At the a dielectric-dependent hybrid+SOC level, the interface of β-Al0.75In0.25GaO3 with β-Al1.5In0.25Ga0.25O3 grown on β-Al0.75In0.25GaO3(010) (remark: this method failed a lab check: barrier for holes) shows a valence band step from β-Al1.5In0.25Ga0.25O3 to β-Al0.75In0.25GaO3 of 0.180 eV.
According to DFT-HSE06, a (20-1) slab of Fe1 O6 Ru1 Sr2 (space group #12) (terminated by a half layer of Fe, with O beneath, from the bulk band edges) has a surface IP of 4.96 eV.
According to HSE06+SOC, the interface of ZnSTe (Te content 6.25%) with Ge grown on AlAs0.25P0.75(110) has a valence band step from Ge to ZnS0.9375Te0.0625 of -1.918 eV, a theoretical band gap of ZnS0.9375Te0.0625 of 2.658 eV and a theoretical band gap of Ge of 0.493 eV.
At the r²SCAN+rVV10 shifted to the HSE06 gap level, RbCdGeAs2 (space group P-1) shows a refractive index at 589 nm nearly parallel to a* of 3.43, a refractive index (589 nm, 35° from c) of 3.88 and an index of refraction at 589 nm along a principal axis tilted 18° from b of 4.26.
According to DFT-r2SCAN, Cu4 Sc1 Sn1 (space group #216) has a magnetic moment of 0.00 Bohr magnetons per atom.
At the DFT-r2SCAN level, Cu2 Ga3 Sr1 (space group #63) shows an elastic modulus c44 of 63.5 GPa, an elastic modulus c55 of 52.5 GPa and an elastic modulus c66 of 50.1 GPa.
At the DFT-r2SCAN level, Mg1 Nb2 Ru3 (space group #123) shows a 4d orbital population per Nb atom (occupied states) of 4.0, a DOS-weighted average of E − EF over occupied Nb 4d states of -3.59 eV, a 4d orbital population per Ru atom (occupied states) of 7.4 and a DOS-weighted average of E − EF over occupied Ru 4d states of -3.03 eV.
At the r²SCAN with HSE06 band edges level, interstitial Te in Mg3TeO6 (space group R3) (remark: further charges may be stable) shows a number of unpaired electrons (q = +4) of 0.00, a number of unpaired electrons (q = +3) of 1 and a number of unpaired electrons (q = +2) of 0.00.
At the DFT-r2SCAN level, Ce1 Cu1 S4 Sr1 (space group #11) shows a magnetic moment of 0.02 Bohr magnetons per atom.
According to DFT-r2SCAN, Fe3 Pt1 (space group #63) has a formation enthalpy of -0.17 eV/atom.
According to DFT (LDA), B substituting for Ge in Ni2GeO4 (space group Fd-3m) (1 in 4) (remark: doubtful: it includes the strain energy of another functional's geometry) has a ΔE_sub of -0.41 eV.
At the r²SCAN+D3(BJ) level, C7H4Cl2O (space group #4) (-3% biaxial strain in the (001) plane) (remark: doubtful) shows a hole eff. mass (directional harmonic avg.) of 2.284 m₀.
According to r²SCAN+rVV10, Cl6 Li1 Pu1 Sc1 (space group #163) has a volume of 24.6 Å^3/atom.
According to r²SCAN+rVV10, BaSb (space group Pbca) has a theoretical direct gap Eg^dir of 0.80 eV and a theoretical band-gap energy (incl. SOC) of 0.69 eV.
According to DFT-r2SCAN, Ca5Al2P6 (space group Pbam) (at 600 K) has a lattice contribution to the thermal conductivity along a within one grain of size 100 nm of 1.8 W m-1 K-1, a single-grain lattice thermal conductivity κl (b axis, 100 nm grain) of 1.5 W m-1 K-1 and a c-axis lattice thermal conductivity of a single 100 nm grain of 2.6 W m-1 K-1.
According to DFT-r2SCAN, CdSbO2Cl (space group C2/m) (remark: doubtful) has a hole eff. mass (directional harmonic avg.) of 1.833 m₀.